{"formula": "Ga4IrRh3Ca2", "sg": "P-4m2, No. 115", "xc": "DFT (r2SCAN)", "first-neighbor distance r(Ir–Ga) [Å]": 2.47, "first-neighbor distance r(Rh–Ga) [Å]": 2.47, "first-neighbor distance r(Ca–Rh) [Å]": 3.16}
{"formula": "SiPN3", "sg": "P21, No. 4", "case": "p-type transport", "xc": "r²SCAN + SOC", "thermoelectric power at 900 K and a carrier density of 1e+18 cm⁻³ [uV/K]": 801, "thermoelectric power at 900 K and a carrier density of 1e+19 cm⁻³ [uV/K]": 603, "thermoelectric power at 900 K and a carrier density of 1e+20 cm⁻³ [uV/K]": 405, "thermoelectric power at 900 K and a carrier density of 1e+21 cm⁻³ [uV/K]": 210}
{"formula": "RhCu2Se4", "sg": "P2/m, No. 10", "xc": "DFT (r2SCAN)", "compression modulus [GPa]": 77}
{"formula": "PmCeCs2S4", "sg": "P2/m, No. 10", "xc": "r²SCAN+rVV10", "m*_h,b [m_e]": 22}
{"formula": "CsCl-type GaRu", "xc": "DFT (r2SCAN)", "room-temperature resistivity [μΩ·cm]": 11.0}
{"formula": "Zn12Ta", "sg": "I4/mmm, No. 139", "xc": "DFT (r2SCAN)", "rigidity modulus [GPa]": 63.0, "Young's modulus of elasticity [GPa]": 160, "Poisson's ratio": 0.27, "density [g cm⁻³]": 8.72, "K [GPa]": 115, "elastic anisotropy index Aᵁ": 0.23}
{"formula": "Na3La2PaSe6", "sg": "C2/m", "xc": "r²SCAN+rVV10", "DOS at E_F with SOC [per eV per atom]": 0.52}
{"formula": "Ni3Gd", "sg": "R-3m, No. 166", "case": "(01-12) slab, top layer 3 Ni, then Gd", "xc": "DFT (r2SCAN)", "mean tensile surface stress (τ_11 + τ_22)/2 [N/m]": 2.0}